First-principles data

- K₂TiSb₂S₆ (C2/m): r2SCAN+rVV10 mean electron effective mass 3.30 electron masses
- technetium(IV) bromide (P2/c): r2SCAN+rVV10 mean electron effective mass 3.00 electron masses
- Na₂ZnBr₄ (Cmmm), biaxial ε∥ = -1%, (001) plane: MGGAC mean electron effective mass 0.49 electron masses
- CsErP₄O₁₂ (P2₁/c): DFT (r2SCAN) mean electron effective mass 0.52 electron masses
- Cr₂GeO₄F₂ (Pnma): r2SCAN+U mean electron effective mass 3.50 electron masses
- CuAuS4Cl2 (C2): vdW-DF3-opt2 mean electron effective mass 0.39 electron masses
- nickel(II) diselenite (C2/c): r2SCAN+U mean electron effective mass 6.10 electron masses
- BiFeCr₂O₈ (C2/m): r2SCAN+U mean electron effective mass 1.80 electron masses
- RbNa₂YCl₆ (R3): r2SCAN+rVV10 mean electron effective mass 11.00 electron masses
- MgZnGeSe₄ (I4̄): DFT-LDA (remark: doubtful) mean electron effective mass 0.22 electron masses
- CdIn₂SiO₆ (R3), uniaxially strained by +4.5% along [0001], zero transverse strain: rMS-RPBEl mean electron effective mass 0.19 electron masses
- Ca3MoO6 (C2/m): DFT (PBEsol) mean electron effective mass 1.13 electron masses
- LaSb₃Te₆ (P2₁/m): r2SCAN+rVV10 mean electron effective mass 0.44 electron masses
- SnVO₄ (I4₁md): r2SCAN+U mean electron effective mass 4.60 electron masses
- ordered BaTe₀.₇₅S₀.₂₅ (Pmmm): r2SCAN+rVV10 mean electron effective mass 0.43 electron masses
- antimonselite (antimony(III) selenide), sheared by +1.5% between the [001] and [010] axes: rev-vdW-DF2 mean electron effective mass 0.41 electron masses [measured: unstrained Sb2Se3 (Pnma): electron mass 2.2 m_e]
- C18H10Cl2N2 (P21/c): MVS (remark: doubtful) mean electron effective mass 3.72 electron masses
- C₆H₈N₄O₂ (P2₁/c): r2SCAN+rVV10 mean electron effective mass 3.80 electron masses
- C₁₈H₁₆FN (P1̄): r2SCAN+rVV10 mean electron effective mass 7.40 electron masses
- Na2Ag2PaTe4 (C2/m): r2SCAN+rVV10 mean electron effective mass 2.60 electron masses
- BaHfPb₂O₆ (P4mm): DFT (PBEsol) mean electron effective mass 0.21 electron masses
- C₄H₁₈B₁₂ (C2/c): r2SCAN+rVV10 mean electron effective mass 8.40 electron masses
- Rb₂NbSeBrCl₄ (I4mm): r2SCAN+D3(BJ)-ATM (remark: doubtful) mean electron effective mass 2.02 electron masses
- ordered Sc₀.₅In₀.₅N (R3̄m): DFT (r2SCAN) mean electron effective mass 0.73 electron masses